Computed values

tetragonal CaCuSF in P4/nmm / r²SCAN / B/G ratio: 2.03 / longitudinal speed of sound: 5.66 km s⁻¹ / transverse elastic wave velocity vt: 3.08 km s⁻¹ / mean sound velocity vm: 3.44 km s⁻¹ / ΘD: 415 K / minimum lattice thermal conductivity: 1.1 W/m-K
tetragonal Na6CeO5 in I4mm / r²SCAN / root-mean-square displacement of Na along one axis at 0 K: 0.065 Å / root-mean-square displacement of Ce along one axis at 0 K: 0.033 Å / root-mean-square displacement of O along one axis at 0 K: 0.065 Å
monoclinic AsSe2 in C2 / the RPA on formation and cohesion (on r²SCAN's orbitals) / RPA atomization energy per atom: 2.63 eV/atom
orthorhombic PbGdCuSe3 in Cmcm / r²SCAN+rVV10 / energy above hull (E_hull): 2 meV atom⁻¹ / cohesive energy Ec: 4.44 eV/atom / density ρ: 7.62 g/cm3 / formation energy with SOC: -1.130 eV/atom [measured: PbGdCuSe3 (orthorhombic): density = 7.523 g/cm³ (calculated from X-ray cell)]
orthorhombic ScAu7Zn5 in Imm2 / r²SCAN / density of states at the Fermi level with spin-orbit coupling: 0.36 per eV per atom
orthorhombic Cs2RbNpO5 in Immm / r²SCAN shifted to the HSE06 gap / refractive index n (λ → ∞): 1.87 / electronic contribution to the dielectric constant: 3.49 / index of refraction at 589 nm: 1.92 / static electronic birefringence: 0.041 / refractive-index anisotropy at 589 nm: 0.035 / Abbe value: 21
monoclinic Ca4PdPt in C2/c / r²SCAN / volume: 28 A^3/atom
HgSiTe3 in C2/m / r²SCAN+rVV10 / volume: 33 A^3/atom
4H-SiC in P63mc, B on C's site next to interstitial F / HSE (remark: B_C–F_i(+4) may not be converged) / binding energy of the complex (energy cost of separating the pair) for p-type limit, EF = Ev: 2.77 eV
tetragonal LaMn4Al8(110) surface in I4/mmm, LaMn2-terminated, with 2 Al beneath and, on the other side, terminated by 2 Al, with 2 Al and 2 Mn beneath / r²SCAN / averaged surface energy E_surf: 1.53 J m-2 / mean direction-averaged surface stress (tensile positive): 0.9 N/m
argyrodite Li6O(PO4)Br / r²SCAN / root-mean-square displacement of Li along one axis at 0 K: 0.093 Å / root-mean-square displacement of P along one axis at 0 K: 0.041 Å / root-mean-square displacement of O along one axis at 0 K: 0.057 Å / root-mean-square displacement of Br along one axis at 0 K: 0.049 Å
tetragonal Sr2CuTe2F2 in P-4m2 / r²SCAN / computed band gap Eg: 0.0 eV
triclinic Mg4Cd2TeSe5 in P1, [001] axis strained uniaxially by +2% / vdW-DF3-opt1 / volume: 28 A^3/atom
monoclinic InGaAl4P2As4 in Cm, at the lattice parameters of InGaAl4P2Sb4 / PET-OMat-S (machine-learned potential) / lowest optical-branch frequency at the BZ center (negative for an imaginary mode): 71.44 cm-1
RbKTi4(PO4)6 in R-3 / r²SCAN / volume: 13 A^3/atom
trigonal RhIr2Si2 in P-3m1 / r²SCAN / rigidity modulus: 111 GPa / Young's modulus of elasticity: 290 GPa / ν: 0.31 / density ρ: 12.9 g/cm3 / K: 248 GPa / elastic anisotropy (universal index): 0.60
SrCaMgS3 in C2/c / r²SCAN (remark: doubtful) / effective mass of electrons: 0.44 m₀
tetragonal Cs2NaAuO in P4/mmm / GGA-PBEsol / volume: 31 A^3/atom
tetragonal Sr4BiSbO(110) surface in I4mm, terminated by half a plane of Sr, with Sr2BiSbO beneath, from the bulk band edges / r²SCAN+rVV10 / surface ionization potential: 2.5 eV
TiP2O6F2 in P-3 / r²SCAN+rVV10 / band gap pressure coefficient: 56.6 meV/GPa / computed band-gap deformation potential dE_g/d ln V: -1.61 eV / computed V(∂Eg^dir/∂V): -1.19 eV / K: 28.5 GPa
monoclinic Si5C7 in Pm, V_C^{0} (site 5 of 7), 24-atom supercell, Si-rich conditions / WC (remark: doubtful: it includes the strain energy of another functional's geometry) / formation energy E_f: 1.7 eV
orthorhombic Sr2Rh2Ge in Fdd2 / r²SCAN / intensity reflection coefficient at 450 nm: 44 % / intensity reflection coefficient at 550 nm: 45 % / intensity reflection coefficient at 633 nm: 49 % / intensity reflection coefficient at 650 nm: 50 %
MgAg2Cu, (110) slab, with a thickness of about 11 Å / BEEF-vdW / workfunction: 4.4 eV
monoclinic Ba2ZnBiAs in P2_1/m / HSE06 with spin–orbit coupling / intrinsic thermopower at 300 K with a scattering rate proportional to the density of states: 940 μV K⁻¹ / intrinsic thermopower at 600 K with a scattering rate proportional to the density of states: 472 μV K⁻¹ / intrinsic thermopower at 900 K with a scattering rate proportional to the density of states: 314 μV K⁻¹
cubic WMo2Cr in F-43m / SCAN+rVV10 (remark: doubtful: the moment doesn't fit the electron count, so bands are partly filled on this k-mesh) / maximum spin magnetic moment on a single atom: 0.757 Bohr magnetons
orthorhombic ordered Mg0.75Cd0.25O in Pmn2_1, Ga_Cd, 1 out of 4 / HSE / computed largest gap near EF: 3.377 eV / computed ε(lowest unoccupied) − ε(highest occupied): 0.000 eV
rhombohedral CaU2O7 in R-3m / r²SCAN / effective mass of electrons: 4.00 m₀
trigonal ordered Cd0.25Zn0.75O in P3m1 / HSE06 with spin–orbit coupling / intrinsic σ/τ at 900 K: 0.00023 ×10¹⁸ per Ω m s
Ir2B in Fdd2 / r²SCAN / interband imaginary permittivity ε″ at 3 eV: 17 / interband imaginary permittivity ε″ at 5 eV: 11
triclinic GeO2 in P1 / r²SCAN / heat of formation: -1.7 eV/atom [measured: GeO2 (phase not stated): formation enthalpy = -580 kJ/mol, or -2.004 eV/atom (298 K)]
monoclinic Zn3Se2S in Cc, XPS Se 3d signal, reference: 2H-NbSe2, in space group 194 / r²SCAN / VBM-referenced binding energy (BE): 53.38 eV / core-level binding energy shift: 0.28 eV / initial-state contribution to the core-level shift: -0.55 eV / final-state screening contribution to the chemical shift: 0.83 eV
orthorhombic LaPtCuAl5 in Imm2 / r²SCAN / B0: 104 GPa